compound & space group & system & method & remark & result \\
\hline
V3S & I-42m & at 600 K & r2SCAN & metallic, and in good metals electrons carry most of the heat; by r2SCAN, their part is 3.9 W/(m K) at 300 K; the lattice part leaves out scattering by electrons, so may be too high & κ_lat (a axis) 4.9 W m-1 K-1; κL along b 4.9 W m-1 K-1; c-axis lattice thermal conductivity 5.9 W m-1 K-1 \\
MgZrPd2Sb2 & #122 & temperature: 600 K & r2SCAN & - & κph 3.9 W m-1 K-1; isotope-pure lattice thermal conductivity (LTC) 3.9 W m-1 K-1; phonon thermal conductivity κph in grains of size 100 nm 2.6 W m-1 K-1; lattice heat diffusivity 2.0 mm²/s; CV per unit volume 1.93 MJ/(m³ K); heat-capacity-weighted anharmonic phonon linewidth as a percentage of frequency 1.7 \\
La2Si2O7 & P1 & at 300 K & r2SCAN & - & κ_lat (a axis) 2.4 W m-1 K-1; κL along b 2.0 W m-1 K-1; c-axis lattice thermal conductivity 1.8 W m-1 K-1 \\
NaLa6OsI12 & R-3 & at 300 K & r2SCAN+rVV10 & - & κph 0.55 W m-1 K-1; isotope-pure lattice thermal conductivity (LTC) 0.55 W m-1 K-1; phonon thermal conductivity κph in grains of size 100 nm 0.41 W m-1 K-1; lattice heat diffusivity 0.55 mm²/s; CV per unit volume 0.99 MJ/(m³ K); heat-capacity-weighted anharmonic phonon linewidth as a percentage of frequency 3.0 \\
high-pressure orthorhombic FeP4 & - & temperature: 600 K & r2SCAN & - & κph 16 W m-1 K-1; isotope-pure lattice thermal conductivity (LTC) 16 W m-1 K-1; phonon thermal conductivity κph in grains of size 100 nm 11 W m-1 K-1; lattice heat diffusivity 5.7 mm²/s; CV per unit volume 2.78 MJ/(m³ K); heat-capacity-weighted anharmonic phonon linewidth as a percentage of frequency 0.55 \\
BaP10 & #36 & temperature: 300 K & r2SCAN & - & κ_lat (a axis) 4.7 W m-1 K-1; κL along b 0.76 W m-1 K-1; c-axis lattice thermal conductivity 1.8 W m-1 K-1 \\
YbBi2O4I & #123 & temperature: 600 K & r2SCAN & - & κph 2.8 W m-1 K-1; isotope-pure lattice thermal conductivity (LTC) 2.8 W m-1 K-1; phonon thermal conductivity κph in grains of size 100 nm 2.4 W m-1 K-1; lattice heat diffusivity 1.3 mm²/s; CV per unit volume 2.18 MJ/(m³ K); heat-capacity-weighted anharmonic phonon linewidth as a percentage of frequency 6.6 \\
La2W2O9 & P-1 & at 300 K & r2SCAN & - & κ_lat (a axis) 2.0 W m-1 K-1; κL along b 1.5 W m-1 K-1; c-axis lattice thermal conductivity 1.8 W m-1 K-1 \\
BaGeV2O8 & #147 & temperature: 600 K & r2SCAN & - & κph 1.5 W m-1 K-1; isotope-pure lattice thermal conductivity (LTC) 1.5 W m-1 K-1; phonon thermal conductivity κph in grains of size 100 nm 1.4 W m-1 K-1; lattice heat diffusivity 0.59 mm²/s; CV per unit volume 2.62 MJ/(m³ K); heat-capacity-weighted anharmonic phonon linewidth as a percentage of frequency 6.9 \\
BiCrTiO6 & #102 & temperature: 300 K & r2SCAN+U & - & κ_lat (a axis) 9.6 W m-1 K-1; κL along b 9.6 W m-1 K-1; c-axis lattice thermal conductivity 10 W m-1 K-1 \\
ZrSe2 & #11 & temperature: 600 K & r2SCAN & - & κ_lat (a axis) 1.8 W m-1 K-1; κL along b 2.9 W m-1 K-1; c-axis lattice thermal conductivity 3.3 W m-1 K-1 \\
monoclinic NiP2 & #15 & temperature: 600 K & r2SCAN & - & κph 20 W m-1 K-1; isotope-pure lattice thermal conductivity (LTC) 20 W m-1 K-1; phonon thermal conductivity κph in grains of size 100 nm 12 W m-1 K-1; lattice heat diffusivity 7.4 mm²/s; CV per unit volume 2.68 MJ/(m³ K); heat-capacity-weighted anharmonic phonon linewidth as a percentage of frequency 0.89 \\